Calculated properties

Within hybrid DFT (HSE06), P substituting for Se (site 1 of 3) in Cu3SbSe4 in Pmn21 (1 in 16) is found to have an electronic density of states near the Fermi level (within about 0.4 eV) of 0.183 states/eV per atom.

C20H8Br2O2 in P21/c was studied in r²SCAN + SOC, where its spin splitting of the valence band equals 0.00 meV, its linear spin-splitting coefficient for holes equals 0.00 eV Å, its spin splitting ΔCB equals 0.00 meV and its linear spin-splitting coefficient of the conduction band equals 0.00 eV Å.

Within DFT (r2SCAN), chromium gallium carbide in R-3m, rhombohedral is found to have an atomic volume of 11.9 Å³/atom.

Within r²SCAN+rVV10, Y4BiTe2Se in P2/m, monoclinic is found to have a N(EF) with SOC of 0.43 per eV per atom.